{"formula": "rhombohedral CoMg3O6", "sg": "R-3", "xc": "PET-OMat-S (machine-learned potential)", "C44 [GPa]": 42.76, "ν_VRH": 0.359, "longitudinal sound velocity v_l (polycrystalline) [km/s]": 6.752, "polycrystalline shear wave velocity [km/s]": 3.168, "elastic Debye temperature θ_D [K]": 484.8}
{"formula": "monoclinic SrBa", "sg": "P21/m", "xc": "DFT-r2SCAN", "energy above the hull (EAH) [meV per atom]": 0.0, "E_coh [eV/atom]": 1.93, "mass density [g cm⁻³]": 3.06}
{"formula": "tetragonal Hf4Ba5O13", "sg": "I4/mmm", "case": "uniaxial [001] strain of -1%", "xc": "CHGNet 0.3.0 (machine-learned potential)", "V/N [Å³/atom]": 15.5}
{"formula": "CaNpRh5P2", "sg": "P4/mmm", "xc": "DFT-r2SCAN", "phosphorus 3p occupation number per atom": 3.6, "occupied P 3p band center relative to the Fermi level [eV]": -5.04}
{"formula": "orthorhombic YF3", "case": "Au_i migration, 3+ charge state", "xc": "DFT-r2SCAN", "3D migration barrier [eV]": 1.62}
{"formula": "orthorhombic ZnFrI3", "sg": "Cmc21", "xc": "r2SCAN+rVV10", "calculated energy band gap [eV]": 3.49}
{"formula": "Ba3GeS5", "sg": "Pnma", "xc": "DFT-HSE06", "ε_∞": 4.81, "optical index n": 2.19, "birefringence": 0.031, "below-bandgap Fresnel reflectance": 0.140, "electronic dipole polarizability [Å³ per formula unit]": 32.9}
{"formula": "monoclinic Y6GeP2Se3", "sg": "C2/m", "xc": "DFT-r2SCAN", "lightness in the CIE L*a*b* color space": 59, "redness (a*)": 1, "yellowness (b*)": 0.00, "CIELAB chroma C*": 1}